DFT results

trigonal Na2ZrO6H6 [#147] / r²SCAN + spin-orbit coupling / magnitude of the valence-band spin splitting: 0.00 meV / spin-splitting parameter α of the valence band: 0.00 eV Å / conduction band spin-splitting energy: 0.00 meV / conduction-band spin-splitting coefficient α: 0.00 eV Å
trigonal RuInLiH6 [#149] / DFT (LDA) / electron effective mass: 0.58 mₑ